Compound	Symmetry	Case	Method	Result
B2 Co2 Ta1	No. 139	-	r2SCAN+DMFT at 600 K with a fixed double counting	percentage of magnetic-ion-derived states at the poorer edge of the DMFT gap Eg, reported as 0 if Eg is zero or set by a wide band 0.00 %; site-averaged persistent magnetic moment μ_Co in DMFT 0.07 μ_B
Fe4 Si2 Zr1	No. 58	double counting: fixed, bands: r2scan, kelvin: 600	r2SCAN+DMFT at 600 K with a fixed double counting	percentage of magnetic-ion-derived states at the poorer edge of the DMFT gap Eg, reported as 0 if Eg is zero or set by a wide band 0.00 %
Al4 Fe1 Ga2 La1	No. 123	double counting: fixed, bands: r2scan, kelvin: 600	r2SCAN+DMFT at 600 K with a fixed double counting	percentage of magnetic-ion-derived states at the poorer edge of the DMFT gap Eg, reported as 0 if Eg is zero or set by a wide band 0.00 %
ZrWN2	Pnma	-	PBEsol+DMFT at 600 K	percentage of magnetic-ion-derived states at the poorer edge of the DMFT gap Eg, reported as 0 if Eg is zero or set by a wide band 0.00 %